DFT results

tetragonal NV8 (space group P42/mnm) by r²SCAN => average on-site harmonic force constant for vanadium 183 N/m, average on-site harmonic force constant for nitrogen 292 N/m